perovskite NaMgF3 (space group Pnma, orthorhombic) was studied in DFT-r2SCAN, where its cell volume equals 222.4 Å³ and its number of atoms in the cell equals 20.
TiTaN2 (space group Pmmn) was studied in PET-OMat-S (machine-learned potential), where its unit cell volume (8 atoms) equals 81.30 Å³ and its volume per atom equals 10.16 Å³.
Sc2ZrIn (space group P4/mmm, tetragonal) was studied in DFT-r2SCAN, where its volume of the conventional unit cell equals 92.58 Å³ and its number of formula units Z equals 1.
Within MACE-MPA-0 (machine-learned potential), Pb2ZrTiO6 (space group Amm2, orthorhombic) (remark: doubtful: it relaxed to a cell whose proportions differ from the given one's by over 8%) is found to have a unit cell volume (20 atoms) of 297.6 Å³.
Within DFT (LDA), TlBiS2 (space group R-3m, rhombohedral) is found to have a unit cell volume (hexagonal axes, Z = 3) of 301.3 Å³.
Within DFT-r2SCAN, Pr3Pt3Sb4 (space group I-43d) is found to have a cell volume of 997.2 Å³, a number of formula units Z of 4 and a volume per atom of 24.93 Å³.
Within rVV10, Sb2S2Te (space group C2/m, monoclinic) is found to have a unit-cell volume (Z = 2) of 279.9 Å³.
Within WC, Ca2MgTe3 (space group Immm, orthorhombic) is found to have a unit cell volume (Z = 2) of 354.4 Å³ and a volume per atom of 29.53 Å³.
C24H28N2O4 (space group C2/c, monoclinic) was studied in r2SCAN+D3(BJ), where its cell volume V equals 2082 Å³ and its number of atoms in the cell equals 232.
Within DFT-r2SCAN, cotunnite HfO2 (space group Pnma, orthorhombic) is found to have a cell volume V (Z = 4) of 118.9 Å³.
Within DFT-r2SCAN, Ca3Bi2O7 (space group Cmc21, orthorhombic) is found to have a unit cell volume of 708.5 Å³, a number of formula units Z of 4 and a volume per atom of 14.76 Å³.
Within rev-vdW-DF2, ZnIn4As4S (space group R3m, rhombohedral) is found to have a cell volume V (hexagonal axes, Z = 3) of 837.1 Å³ and a volume per atom of 27.90 Å³.
PbAlB2O5F (space group Pmn21, orthorhombic) was studied in DFT-PBE, where its cell volume equals 246.2 Å³ and its number of atoms in the cell equals 20.
Within SevenNet-l3i5 (machine-learned potential), B5NPSb3 (space group Cm) is found to have a volume of the conventional unit cell of 298.0 Å³, a number of formula units Z of 2 and a volume per atom of 14.90 Å³.
Within DFT (LDA), GaAl4As3Bi2 (space group R3m, rhombohedral) is found to have a cell volume (hexagonal axes, 30 atoms) of 764.3 Å³.
PtNiS4 (space group P-1, triclinic) was studied in rVV10, where its unit cell volume (Z = 1) equals 105.9 Å³ and its volume per atom equals 17.66 Å³.